perovskite KMgF₃ by r²SCAN, Reuss's bound at 300 K => Reuss bulk modulus at 300 K by r2SCAN 71.7 GPa [lab value: bulk modulus = 75.11 GPa (cubic perovskite, 293 K, adiabatic, from single-crystal elastic constants, ultrasonic pulse)]
half-Heusler HfIrSb by r²SCAN, Reuss's bound at 300 K => Reuss bulk modulus at 300 K by r2SCAN 165 GPa